Computed values

GGA-PBEsol predicts that orthorhombic Sr2Ag2AsPO8 in No. 38 has a unit cell volume (Z = 2) of 403.5 Å³ and a volume per atom of 14.41 Å³.
r2SCAN+rVV10 gives rhombohedral Ag3TeS3I in No. 160 a unit cell volume (hexagonal axes, 24 atoms) of 625.7 Å³.
N12 gives Co6CuAu in P2/m a unit cell volume of 92.49 Å³ and a number of formula units Z of 1.
r²SCAN gives orthorhombic Na2Mn4CdP4 in No. 25 a unit cell volume (Z = 1) of 222.1 Å³.
r2SCAN+rVV10 predicts that RbFeSeS in Immm has a unit cell volume of 442.2 Å³, a number of formula units Z of 4 and a volume per atom of 27.64 Å³.
EAM (force field) predicts that cubic TiCu5 in No. 216 has a unit cell volume of 315.1 Å³ and a number of formula units Z of 4.
N12 predicts that hexagonal TaSnSe2 in No. 187 has a unit cell volume (Z = 1) of 90.71 Å³.
HSE gives Cs2CuNbS4 in Fddd a unit cell volume of 2043 Å³ and a number of atoms in the cell of 64.
GGA-PBEsol predicts that Ni2CuSn in I4/mmm has a unit cell volume of 102.3 Å³ and a number of formula units Z of 2.
GGA-PBEsol gives tetragonal Ta2Mo5 in No. 139 a unit cell volume (Z = 2) of 222.9 Å³ and a volume per atom of 15.92 Å³.
r2SCAN+rVV10 gives tetragonal Zn3TeS2 in No. 119 a unit cell volume of 265.1 Å³ and a number of formula units Z of 2.
GGA-PBEsol predicts that hexagonal MnSi2 (manganese disilicide) in No. 181 has a unit cell volume (Z = 3) of 103.2 Å³.
PBE+U predicts that orthorhombic CaGeCrO4 in No. 62 has a unit cell volume (Z = 4) of 388.6 Å³ and a volume per atom of 13.88 Å³.
WC predicts that stannite Ag2ZnSiS4 has a unit cell volume of 323.7 Å³ and a number of formula units Z of 2.
r²SCAN predicts that LaCuOTe in P4/nmm has a unit cell volume (Z = 2) of 163.7 Å³ and a volume per atom of 20.46 Å³.
PET-OMat-S (machine-learned potential) predicts that tetragonal Ta3Si4 in No. 139 has a unit cell volume (14 atoms) of 215.1 Å³ and a volume per atom of 15.36 Å³.
HSE predicts that monoclinic AgCuO2 in No. 12 has a unit cell volume of 105.5 Å³, a number of atoms in the cell of 8 and a volume per atom of 13.19 Å³.
r²SCAN predicts that orthorhombic Ho3GeSe2 in No. 71 has a unit cell volume (12 atoms) of 287.4 Å³.
SOGGA predicts that triclinic Al2In2P2AsSb in No. 1 has a unit cell volume of 201.2 Å³, a number of formula units Z of 1 and a volume per atom of 25.14 Å³.
r²SCAN gives K6Zn2O5 in C2/m a unit cell volume (Z = 2) of 511.7 Å³.
GGA-PBEsol gives orthorhombic Bi (bismuth) in No. 62 a unit cell volume of 132.8 Å³ and a number of atoms in the cell of 4.
GGA-PBE gives InAl2Sb2As in Imm2 a unit cell volume of 355.4 Å³ and a number of atoms in the cell of 12.
PET-MAD-S 1.6 (machine-learned potential) gives orthorhombic HfAu4Al in No. 65 a unit cell volume of 210.1 Å³ and a number of formula units Z of 2.
r2SCAN+rVV10 gives triclinic C3H20Cl2N2O5Pt in No. 2 a unit cell volume (66 atoms) of 603.9 Å³.